First-principles data

- CoCr2Ti3(PO4)6 in P1: r²SCAN+U VBM offset between the two spin channels 1.14 eV, opposite-spin CBM relative to the overall CBM 0.02 eV
- C2H3CuN4 in P21/c, electrons: r²SCAN with spin–orbit coupling thermoelectric power at 300 K and a carrier density of 1e+18 cm⁻³ -615 μV/K, thermoelectric power at 300 K and a carrier density of 1e+19 cm⁻³ -417 μV/K, thermoelectric power at 300 K and a carrier density of 1e+20 cm⁻³ -224 μV/K, thermoelectric power at 300 K and a carrier density of 1e+21 cm⁻³ -56 μV/K
- PdP2O6 in Pmna: HSE06 calculated minimum vertical gap between the valence and conduction bands 4.06 eV, calculated energy gap including spin-orbit interaction 3.92 eV
- Ba2Pt5Cu5 in Pmmm: r²SCAN n(Ba 5p) per atom summed over filled states 6.0, centroid of the occupied Ba 5p PDOS (EF = 0) -13.02 eV, n(Pt 5d) per atom summed over filled states 9.2, centroid of the occupied Pt 5d PDOS (EF = 0) -2.91 eV, n(Cu 3d) per atom summed over filled states 9.8, centroid of the occupied Cu 3d PDOS (EF = 0) -2.58 eV
- Zn2TaN3 in Cmc2_1: evGW0 from r²SCAN Eg^dir (evGW₀) 4.09 eV
- BaGeSe2 in C2/c: r²SCAN+rVV10 main component Vzz of the EFG tensor at Ba 5.46 ×10²¹ V/m², EFG asymmetry (Ba) 0.32, magnitude of the Ba quadrupole coupling constant 31.2 MHz, highest ν_NQR(Ba) 15.9 MHz, main component Vzz of the EFG tensor at Ge 11.5 ×10²¹ V/m², EFG asymmetry (Ge) 0.42
- CsO4Br(001) slab in I4_1/amd, 7.4 Å thin film: HSE06 calculated band gap 6.0 eV
- Cr4N in Pm-3m: PBEsol+DMFT calculated band gap 0.0 eV
- HfSeH2 in R-3m, under biaxial strain of -3% in the (0001) plane: HSE06+D3 lowest zone-centre optic mode frequency (negative when imaginary) 49.98 cm⁻¹
- Cu2Co2O3 in Amm2: r²SCAN+U bulk modulus B 120 GPa
- PbZn3Se3Te in P3m1, on the lattice of CdZn3Se3Te: HSE06 calculated Eg^dir 1.564 eV
- TiInSn in P2_1/m: r²SCAN-L density of states N(E) averaged over approximately EF ± 0.4 eV 0.583 states/eV per atom
- R-3m RbHoS2(0001) on P63/mmc BN(0001): r²SCAN+rVV10 work of separation 0.172 J m⁻², minimum atom–atom distance between film and substrate 3.55 Å, dipole-induced potential shift at the interface -0.157 eV
- CoV2Se4 in C2/m, (20-1) surface, ending in Se over VSe, from the bulk band edges: HSE06 surface ionization energy 5.6 eV
- HfPtZn in Cmcm: r²SCAN density of states N(E) averaged over approximately EF ± 0.2 eV 0.380 states/eV per atom, direction-averaged Drude plasma frequency 4.209 eV, directionally averaged resistivity–mean free path product 16.09 10⁻¹⁶ Ω m²
- La3NbO4Se2F2 in Pnma, F vacancy, site 4c at 0.06 0.25 0.83, in the growth that favours it most: r²SCAN with HSE06 band edges (remark: further charges may be stable; By its imaginary polar vibration the perfect crystal would distort at 0 K, and these numbers are for the undistorted form) midgap formation energy 0.45 eV
- GaAsO4·H2O in C2/c: r²SCAN with spin–orbit coupling valence-band spin-splitting energy 0.00 meV, coefficient α of the SOC-induced valence-band spin splitting 0.00 eV Å, spin splitting of the conduction band 0.00 meV, spin-splitting parameter α of the conduction band 0.00 eV Å
- Y2Fe4Co13 in R3m: r²SCAN n(Y 4d) per atom summed over filled states 2.4, centroid of the occupied Y 4d PDOS (EF = 0) -2.66 eV, n(Fe 3d) per atom summed over filled states 6.7, centroid of the occupied Fe 3d PDOS (EF = 0) -3.08 eV, n(Co 3d) per atom summed over filled states 7.8, centroid of the occupied Co 3d PDOS (EF = 0) -2.75 eV
- BaSr2Sc2O6(101) slab in I4/mmm, 4.0 Å thin film: HSEsol calculated Eg^dir 4.376 eV
- Sb3AsO4F4 in P1: rev-vdW-DF2 (remark: doubtful: it includes the strain energy of another functional's geometry) enthalpy of formation -1.8 eV atom⁻¹
- PaPd6Cu in P4/mmm: r²SCAN main component Vzz of the EFG tensor at Cu 0.17 ×10²¹ V/m², EFG asymmetry (Cu) 0.00, magnitude of the Cu quadrupole coupling constant 0.929 MHz, highest ν_NQR(Cu) 0.464 MHz
- Pu4C2Br5 in C2/m: r²SCAN+rVV10 spin contribution to the total magnetic moment with SOC 20.39 μB per formula unit
- La2Mn3IrSi4 in P-4m2: r²SCAN d ln M/d ln V 0.70, bulk modulus 102 GPa
- La2S2HF in P-6m2: TASK calculated Eg^dir 3.388 eV